Simulation summary

According to r2SCAN+U, PaPuMoO6 [P-31c] has a quadrupole coupling size (O) of 2.22 MHz and a highest NQR line (O) of 0.623 MHz.

According to r2SCAN+U, ZnCr₂O(PO₄)₂ [#62] has an electron density of states mass of 7.5 m_e, an effective density of conduction states at 300 K of 5.2e+20 per cm³, a distance to the next conduction band of its spin of 0.00 eV, a distance to the conduction bottom of the other spin of 0.50 eV, a hole mass of 8.7 m_e and a hole density of states mass of 8.0 m_e.

At the DFT-r2SCAN level, K₂Zn(NH₂)₄ [#14] shows a mean Bader charge (K) of 0.84 e, a mean Bader charge (Zn) of 1.11 e, a mean Bader charge (N) of -1.31 e and a mean Bader charge (H) of 0.30 e.

At the DFT-HSE06 level, Na₂SnTeO₆ [#148] shows a formation energy of -1.46 eV/atom.

At the DFT-HSE06 level, Ag_Zn in AgZnPO₄ [#14] (remark: further charges may be stable) shows a transition level above valence band (0/-1) of 1.19 eV and a transition level below conduction band (0/-1) of 2.40 eV.

According to LAK, LaRuC2 [Cmcm] (+4.5% shear strain between [001] and [100]) has a density of states within about 0.2 eV of the Fermi level of 0.461 states/eV per atom.

According to SevenNet-l3i5 (machine-learned potential), Cs3RbAg2P2 [Pm] has a shear modulus (Hill average) of 5.49 GPa, a Young's modulus (Hill average) of 14.38 GPa, a Poisson's ratio (Hill average) of 0.310, a longitudinal speed of sound in a polycrystal of 2.131 km/s, a transverse speed of sound in a polycrystal of 1.118 km/s and an elastic Debye temperature of 112.8 K.

According to r2SCAN with HSE06 band edges, In vacancy in InAl3As4 [P-43m] (in the growth that favours it most) has a formation energy with Fermi level at valence band top (charge 0) of 3.26 eV.

According to r2SCAN+U, CsIn₂PuCl₆ [#5] has a magnetic moment of 0.50 μB/atom.

At the r2SCAN+rVV10 level, NbAsSe₅ [#11] shows a states at the Fermi level per eV per atom of its element (Nb 4d) of 0.62, a states at the Fermi level per eV per atom of its element (As 4s) of 0.15, a states at the Fermi level per eV per atom of its element (As 4p) of 0.033 and a states at the Fermi level per eV per atom of its element (Se 4p) of 0.22.

According to r2SCAN+rVV10 with HSE06 band edges, Au(100) (Fm3̄m) on CdSe(101̄0) (P6₃mc), fit 4 (remark: this method failed a lab check: a barrier's change between two metals on one substrate) has an electron barrier of 0.274 eV and a hole barrier of 1.18 eV. Measurements on Au on CdSe find a Schottky barrier for electrons of 0.49 eV (300 K, vacuum cleaved, photoresponse).

According to r2SCAN+rVV10, the GeTe(100) (Fm3̄m)/InN(112̄0) (P6₃mc) interface has a shortest distance across of 2.00 Å.

According to PBEsol+D3(BJ), CdZn₂Te₃ [#156] (at 1.5 GPa) has a volume of 28.8 Å³/atom.

At the r2SCAN + SOC level, holes in CsK2Sc(PO4)2 [P-3m1] shows a highest power factor over relaxation time (300 K) of 24 ×10¹⁰ W/(m K² s), a highest power factor over relaxation time (600 K) of 29 ×10¹⁰ W/(m K² s) and a highest power factor over relaxation time (900 K) of 28 ×10¹⁰ W/(m K² s).

At the PET-OMAD-S (machine-learned potential) level, MgHgS₂ [#115] (-2% uniaxial strain along [100]) shows a lowest optical phonon at the zone centre (negative if imaginary) of 50.13 cm⁻¹.

According to r2SCAN+rVV10, Im-3m Na(111) on Pnma Ni3B(010) has a work of separation of 1.70 J/m², a shortest distance across of 2.62 Å and a contact potential of -1.72 eV.